First-principles data

r2SCAN meta-GGA gives n = 3 Ruddlesden-Popper Ca4Ti3O10 (evaluated at temperature T = 300 K) a κ_L of 2.6 W m-1 K-1, a lattice thermal conductivity without isotope scattering of 2.6 W m-1 K-1, a lattice thermal conductivity κ_L for 100 nm grains of 2.4 W m-1 K-1, a lattice thermal diffusivity of 0.92 mm²/s, a ρc_v of 2.79 MJ/(m³ K) and a heat-capacity-weighted anharmonic linewidth (% of frequency) of 4.7.